[r²SCAN shifted to the HSE06 gap] Cs₄Y₂O₄(O₂) [C2/m]: threshold energy for direct absorption of 1 per micrometer = 4.14 eV, theoretical absorption onset relative to the band gap = 0.10 eV, threshold energy for direct absorption of 10 per micrometer = 5.08 eV, linear absorption coefficient (direct transitions, 589 nm) = 0.00 per μm, ideal solar cell efficiency η (thickness L = 0.5 μm, direct absorption) = 0.0 %
[r²SCAN+rVV10 shifted to the HSE06 gap] CsSn₂Cl₅ [I4/mcm]: threshold energy for direct absorption of 1 per micrometer = 3.93 eV, theoretical absorption onset relative to the band gap = 0.10 eV, threshold energy for direct absorption of 10 per micrometer = 4.02 eV, linear absorption coefficient (direct transitions, 589 nm) = 0.00 per μm, ideal solar cell efficiency η (thickness L = 0.5 μm, direct absorption) = 0.1 %
[r²SCAN shifted to the HSE06 gap] PrCo(CN)₆ [P6₃/mmc] (remark: 4f levels left out): threshold energy for direct absorption of 1 per micrometer = 6.30 eV, theoretical absorption onset relative to the band gap = 0.31 eV, threshold energy for direct absorption of 10 per micrometer = 6.37 eV, linear absorption coefficient (direct transitions, 589 nm) = 0.00 per μm, ideal solar cell efficiency η (thickness L = 0.5 μm, direct absorption) = 0.0 %
[r²SCAN+rVV10 shifted to the HSE06 gap] ZrSnCl₆ [R3̄]: threshold energy for direct absorption of 1 per micrometer = 3.19 eV, theoretical absorption onset relative to the band gap = 0.10 eV, threshold energy for direct absorption of 10 per micrometer = 3.28 eV, linear absorption coefficient (direct transitions, 589 nm) = 0.00 per μm, ideal solar cell efficiency η (thickness L = 0.5 μm, direct absorption) = 2.8 %
[r²SCAN shifted to the HSE06 gap] RaAc₂PdO₅ [P4/mbm]: threshold energy for direct absorption of 1 per micrometer = 4.25 eV, theoretical absorption onset relative to the band gap = 0.01 eV, threshold energy for direct absorption of 10 per micrometer = 4.45 eV, linear absorption coefficient (direct transitions, 589 nm) = 0.00 per μm, ideal solar cell efficiency η (thickness L = 0.5 μm, direct absorption) = 0.0 %
[r²SCAN+U+rVV10 shifted to the HSE06 gap] Cs3TlCo2Br8 [P-3m1]: threshold energy for direct absorption of 1 per micrometer = 3.80 eV, theoretical absorption onset relative to the band gap = 0.03 eV, threshold energy for direct absorption of 10 per micrometer = 3.87 eV, linear absorption coefficient (direct transitions, 589 nm) = 0.00 per μm, ideal solar cell efficiency η (thickness L = 0.5 μm, direct absorption) = 0.3 %
[r²SCAN+rVV10 shifted to the HSE06 gap] TlSrNbS4 [P21/m]: threshold energy for direct absorption of 1 per micrometer = 3.37 eV, theoretical absorption onset relative to the band gap = 0.41 eV, threshold energy for direct absorption of 10 per micrometer = 3.42 eV, linear absorption coefficient (direct transitions, 589 nm) = 0.00 per μm, ideal solar cell efficiency η (thickness L = 0.5 μm, direct absorption) = 1.7 %
[r²SCAN shifted to the HSE06 gap] Na₆U₂Mo₄O₂₁ [P1̄]: threshold energy for direct absorption of 1 per micrometer = 4.10 eV, theoretical absorption onset relative to the band gap = 0.01 eV, threshold energy for direct absorption of 10 per micrometer = 4.15 eV, linear absorption coefficient (direct transitions, 589 nm) = 0.00 per μm, ideal solar cell efficiency η (thickness L = 0.5 μm, direct absorption) = 0.0 %
[r²SCAN+U shifted to the HSE06 gap] K₂CrO₃ [C2/c]: threshold energy for direct absorption of 1 per micrometer = 3.56 eV, theoretical absorption onset relative to the band gap = 0.06 eV, threshold energy for direct absorption of 10 per micrometer = 4.62 eV, linear absorption coefficient (direct transitions, 589 nm) = 0.00 per μm, ideal solar cell efficiency η (thickness L = 0.5 μm, direct absorption) = 0.7 %
[r²SCAN shifted to the HSE06 gap] Ba₃Ga(BO₃)₃ [R3̄]: threshold energy for direct absorption of 1 per micrometer = 6.45 eV, theoretical absorption onset relative to the band gap = 0.56 eV, threshold energy for direct absorption of 10 per micrometer = 6.71 eV, linear absorption coefficient (direct transitions, 589 nm) = 0.00 per μm, ideal solar cell efficiency η (thickness L = 0.5 μm, direct absorption) = 0.0 %
[r²SCAN shifted to the HSE06 gap] NaW₂O₅(AsO₄) [P2₁2₁2₁]: threshold energy for direct absorption of 1 per micrometer = 3.88 eV, theoretical absorption onset relative to the band gap = 0.63 eV, threshold energy for direct absorption of 10 per micrometer = 4.24 eV, linear absorption coefficient (direct transitions, 589 nm) = 0.00 per μm, ideal solar cell efficiency η (thickness L = 0.5 μm, direct absorption) = 0.8 %
[r²SCAN+rVV10 shifted to the HSE06 gap] C₂₁H₃₀CuF₆Sb [R3]: threshold energy for direct absorption of 1 per micrometer = 4.88 eV, theoretical absorption onset relative to the band gap = 0.13 eV, threshold energy for direct absorption of 10 per micrometer = 5.65 eV, linear absorption coefficient (direct transitions, 589 nm) = 0.00 per μm, ideal solar cell efficiency η (thickness L = 0.5 μm, direct absorption) = 0.0 %
[r²SCAN+rVV10 shifted to the HSE06 gap] C₁₅H₁₅ClN₂O₃ [P1̄]: threshold energy for direct absorption of 1 per micrometer = 3.97 eV, theoretical absorption onset relative to the band gap = 0.13 eV, threshold energy for direct absorption of 10 per micrometer = 4.05 eV, linear absorption coefficient (direct transitions, 589 nm) = 0.00 per μm, ideal solar cell efficiency η (thickness L = 0.5 μm, direct absorption) = 0.0 %
[r²SCAN shifted to the HSE06 gap] Sr₃CdTa₂O₉ [C2]: threshold energy for direct absorption of 1 per micrometer = 5.48 eV, theoretical absorption onset relative to the band gap = 0.21 eV, threshold energy for direct absorption of 10 per micrometer = 5.80 eV, linear absorption coefficient (direct transitions, 589 nm) = 0.00 per μm, ideal solar cell efficiency η (thickness L = 0.5 μm, direct absorption) = 0.0 %
[r²SCAN+rVV10 shifted to the HSE06 gap] C18H20CuN2O10S2 [P-1]: threshold energy for direct absorption of 1 per micrometer = 4.19 eV, theoretical absorption onset relative to the band gap = 0.62 eV, threshold energy for direct absorption of 10 per micrometer = 4.58 eV, linear absorption coefficient (direct transitions, 589 nm) = 0.00 per μm, ideal solar cell efficiency η (thickness L = 0.5 μm, direct absorption) = 0.1 %
[r²SCAN shifted to the HSE06 gap] Ba₂PbTeO₆ [C2/m]: threshold energy for direct absorption of 1 per micrometer = 3.96 eV, theoretical absorption onset relative to the band gap = 1.01 eV, threshold energy for direct absorption of 10 per micrometer = 4.04 eV, linear absorption coefficient (direct transitions, 589 nm) = 0.00 per μm, ideal solar cell efficiency η (thickness L = 0.5 μm, direct absorption) = 0.0 %
[r²SCAN+rVV10 shifted to the HSE06 gap] ScVTe2O8 [P21/c]: threshold energy for direct absorption of 1 per micrometer = 4.01 eV, theoretical absorption onset relative to the band gap = 0.02 eV, threshold energy for direct absorption of 10 per micrometer = 4.54 eV, linear absorption coefficient (direct transitions, 589 nm) = 0.00 per μm, ideal solar cell efficiency η (thickness L = 0.5 μm, direct absorption) = 0.0 %
[r²SCAN shifted to the HSE06 gap] Sr₂SF₂ [P3̄m1]: threshold energy for direct absorption of 1 per micrometer = 5.26 eV, theoretical absorption onset relative to the band gap = 0.63 eV, threshold energy for direct absorption of 10 per micrometer = 5.40 eV, linear absorption coefficient (direct transitions, 589 nm) = 0.00 per μm, ideal solar cell efficiency η (thickness L = 0.5 μm, direct absorption) = 0.0 %
[r²SCAN shifted to the HSE06 gap] Na₂Yb₂B₂TeO₁₀ [P2₁/c]: threshold energy for direct absorption of 1 per micrometer = 4.86 eV, theoretical absorption onset relative to the band gap = 0.01 eV, threshold energy for direct absorption of 10 per micrometer = 5.58 eV, linear absorption coefficient (direct transitions, 589 nm) = 0.00 per μm, ideal solar cell efficiency η (thickness L = 0.5 μm, direct absorption) = 0.0 %
[r²SCAN+U shifted to the HSE06 gap] FeSO4 [Pnma]: threshold energy for direct absorption of 1 per micrometer = 5.49 eV, theoretical absorption onset relative to the band gap = 1.24 eV, threshold energy for direct absorption of 10 per micrometer = 6.05 eV, linear absorption coefficient (direct transitions, 589 nm) = 0.00 per μm, ideal solar cell efficiency η (thickness L = 0.5 μm, direct absorption) = 0.0 %
[r²SCAN shifted to the HSE06 gap] RbBF₄ [Cmcm]: threshold energy for direct absorption of 1 per micrometer = 10.56 eV, theoretical absorption onset relative to the band gap = 0.79 eV, threshold energy for direct absorption of 10 per micrometer = 11.09 eV, linear absorption coefficient (direct transitions, 589 nm) = 0.00 per μm, ideal solar cell efficiency η (thickness L = 0.5 μm, direct absorption) = 0.0 %
[r²SCAN+rVV10 shifted to the HSE06 gap] KAgHfCl₆ [P3̄1c]: threshold energy for direct absorption of 1 per micrometer = 4.45 eV, theoretical absorption onset relative to the band gap = 0.00 eV, threshold energy for direct absorption of 10 per micrometer = 4.56 eV, linear absorption coefficient (direct transitions, 589 nm) = 0.00 per μm, ideal solar cell efficiency η (thickness L = 0.5 μm, direct absorption) = 0.0 %
[r²SCAN+rVV10 shifted to the HSE06 gap] C₂₄H₃₁BN₉Tl [R3m]: threshold energy for direct absorption of 1 per micrometer = 5.30 eV, theoretical absorption onset relative to the band gap = 0.00 eV, threshold energy for direct absorption of 10 per micrometer = 5.43 eV, linear absorption coefficient (direct transitions, 589 nm) = 0.00 per μm, ideal solar cell efficiency η (thickness L = 0.5 μm, direct absorption) = 0.0 %
[r²SCAN shifted to the HSE06 gap] Ca₂PtSnO₆ [P2₁/c]: threshold energy for direct absorption of 1 per micrometer = 3.15 eV, theoretical absorption onset relative to the band gap = 0.39 eV, threshold energy for direct absorption of 10 per micrometer = 3.50 eV, linear absorption coefficient (direct transitions, 589 nm) = 0.00 per μm, ideal solar cell efficiency η (thickness L = 0.5 μm, direct absorption) = 3.8 %
[r²SCAN+U+rVV10 shifted to the HSE06 gap] C₁₂H₂₄Ca₂N₆NiO₂₄ [P1̄]: threshold energy for direct absorption of 1 per micrometer = 4.15 eV, theoretical absorption onset relative to the band gap = 0.31 eV, threshold energy for direct absorption of 10 per micrometer = 4.88 eV, linear absorption coefficient (direct transitions, 589 nm) = 0.00 per μm, ideal solar cell efficiency η (thickness L = 0.5 μm, direct absorption) = 0.0 %
[r²SCAN+rVV10 shifted to the HSE06 gap] C₁₄H₁₁NO₃ [P2₁]: threshold energy for direct absorption of 1 per micrometer = 3.63 eV, theoretical absorption onset relative to the band gap = 0.02 eV, threshold energy for direct absorption of 10 per micrometer = 3.90 eV, linear absorption coefficient (direct transitions, 589 nm) = 0.00 per μm, ideal solar cell efficiency η (thickness L = 0.5 μm, direct absorption) = 0.8 %
[r²SCAN+rVV10 shifted to the HSE06 gap] CsK₂LaBr₆ [R3]: threshold energy for direct absorption of 1 per micrometer = 5.89 eV, theoretical absorption onset relative to the band gap = 0.07 eV, threshold energy for direct absorption of 10 per micrometer = 5.95 eV, linear absorption coefficient (direct transitions, 589 nm) = 0.00 per μm, ideal solar cell efficiency η (thickness L = 0.5 μm, direct absorption) = 0.0 %
[r²SCAN shifted to the HSE06 gap] AgNO₃ [R3̄c]: threshold energy for direct absorption of 1 per micrometer = 3.55 eV, theoretical absorption onset relative to the band gap = 0.18 eV, threshold energy for direct absorption of 10 per micrometer = 3.94 eV, linear absorption coefficient (direct transitions, 589 nm) = 0.00 per μm, ideal solar cell efficiency η (thickness L = 0.5 μm, direct absorption) = 1.1 %
[r²SCAN+rVV10 shifted to the HSE06 gap] GdTmH2Cl4 [P-6m2] (remark: 4f levels left out): threshold energy for direct absorption of 1 per micrometer = 5.61 eV, theoretical absorption onset relative to the band gap = 0.31 eV, threshold energy for direct absorption of 10 per micrometer = 6.15 eV, linear absorption coefficient (direct transitions, 589 nm) = 0.00 per μm, ideal solar cell efficiency η (thickness L = 0.5 μm, direct absorption) = 0.0 %
[r²SCAN+rVV10 shifted to the HSE06 gap] C₉H₁₆B₉NO [P1̄]: threshold energy for direct absorption of 1 per micrometer = 3.86 eV, theoretical absorption onset relative to the band gap = 0.02 eV, threshold energy for direct absorption of 10 per micrometer = 4.50 eV, linear absorption coefficient (direct transitions, 589 nm) = 0.00 per μm, ideal solar cell efficiency η (thickness L = 0.5 μm, direct absorption) = 0.1 %
[r²SCAN+rVV10 shifted to the HSE06 gap] Be(NO₃)₂·4H₂O [I4̄2d]: threshold energy for direct absorption of 1 per micrometer = 5.94 eV, theoretical absorption onset relative to the band gap = 0.26 eV, threshold energy for direct absorption of 10 per micrometer = 6.89 eV, linear absorption coefficient (direct transitions, 589 nm) = 0.00 per μm, ideal solar cell efficiency η (thickness L = 0.5 μm, direct absorption) = 0.0 %
[r²SCAN+rVV10 shifted to the HSE06 gap] C₁₃H₉Cl₂NO₃S [P1̄]: threshold energy for direct absorption of 1 per micrometer = 4.60 eV, theoretical absorption onset relative to the band gap = 0.07 eV, threshold energy for direct absorption of 10 per micrometer = 4.98 eV, linear absorption coefficient (direct transitions, 589 nm) = 0.00 per μm, ideal solar cell efficiency η (thickness L = 0.5 μm, direct absorption) = 0.0 %